Computed values

Q: What does r²SCAN give for the 2p core orbital of phosphorus in β-ZnP2 (P21/c) (reference: CoP, in space group 62)?
A: The binding energy EB (E_VBM = 0) is 129.06 eV, the binding energy shift ΔEB is -0.44 eV, the initial-state shift is -1.03 eV and the core-level shift due to final-state effects is 0.59 eV.

Q: What does r2SCAN+rVV10 give for tetragonal Sr2SnAs2 (P4/mbm)?
A: The unscreened Drude ħω_p is 3.40 eV, the lowest plasmon excitation energy is 13.11 eV, the fraction of incident sunlight absorbed by an opaque specimen is 50 %, the energy width ΔE of the hyperbolic window is 0.00 eV and the average interband dielectric loss factor ε″ over the 800–2500 nm band is 18.

Task: estimate the HSE06+SOC result for cubic K2Sn2O3.
Answer: intrinsic conductivity normalised by the relaxation time τ at 900 K 8.8e-05 ×10¹⁸ per Ω m s

Task: estimate the r²SCAN result for monoclinic IrIn3Sn (C2/m).
Answer: spectral position of the reflectivity minimum 430 nm and reflectivity at the dip wavelength 55 %

Task: estimate the r²SCAN result for tetragonal La2InO2 (I4/mmm).
Answer: mn* parallel to the (001) plane 1.5 m_0 and electron effective mass along c 1.0 m_0

Q: What does r²SCAN give for triclinic Ge3(PO4)F3 (P1) (remark: signs depend on the cell's orientation)?
A: The ionic Pockels coefficient r13 is 3.61 pm/V, the ionic Pockels coefficient r31 is 2.40 pm/V, the ionic Pockels coefficient r62 is -2.41 pm/V, the ionic Pockels coefficient r42 is 1.95 pm/V, the ionic Pockels coefficient r11 is -2.44 pm/V and the ionic Pockels coefficient r12 is 1.87 pm/V.

Task: estimate the r²SCAN result for La2CuGe3 (P-6m2).
Answer: average Bader volume of La 23.1 Å³, average Bader volume of Cu 18.5 Å³ and average Bader volume of Ge 24.3 Å³

Q: What does r2SCAN with hybrid band edges give for GaN covered by Hf0.8Mg0.2O1.1N0.47 (remark: a learned potential made the glass; this method failed a lab check: barrier for electrons)?
A: The conduction band offset (barrier for electrons) is 1.29 eV.

Task: estimate the r²SCAN result for hexagonal AgAu3 (P63/mmc).
Answer: Vzz(Ag) -0.24 ×10²¹ V/m² and EFG asymmetry (Ag) 0.00

Q: What does r²SCAN give for Sc3Ni2Ga (P4/mmm)?
A: The volume is 16.6 Å3/atom.

Q: What does rev-vdW-DF2 give for monoclinic HfZrTiSe6 (Cm) (remark: doubtful: it includes the strain energy of another functional's geometry)?
A: The heat of formation is -1.29 eV per atom.

Task: estimate the GGA-PBEsol result for LuZr8 (P6/mmm).
Answer: minimum optical phonon frequency ω_min at the Γ point (imaginary modes negative) 81.58 cm^-1

Q: What does r²SCAN give for tetragonal Ca2BN2 (I4/mmm)?
A: The B NQCC (absolute value) is 3.64 MHz, the max. NQR freq. (B) is 1.82 MHz, the Vzz(N) is -0.43 ×10²¹ V/m², the EFG asymmetry (N) is 0.00, the N NQCC (absolute value) is 0.211 MHz and the max. NQR freq. (N) is 0.159 MHz.

Task: estimate the r²SCAN result for NaMgTlF4 (I4mm).
Answer: density 5.154 g/cc, average nearest-neighbour interatomic distance 2.124 Å, length of lattice vector a 3.926 Å, cell parameter along the c axis 13.70 Å and mean distance between the sodium site and the 9 closest atoms 2.679 Å

Task: estimate the r²SCAN result for monoclinic Mn7In2O6 (C2/m).
Answer: electronic DOS in a window of about ±0.4 eV centered on the Fermi energy 0.376 states/eV per atom, spin polarization around the Fermi energy 43.11 % and maximum site-projected spin moment 4.054 Bohr magnetons

Task: estimate the r2SCAN shifted to the HSE06 gap+SOC result for Cs2Pb3 (C2/c).
Answer: direct absorption coefficient at 589 nm 35 per μm and ideal solar cell efficiency for a 0.5 μm thick absorber with direct absorption only 1.0 %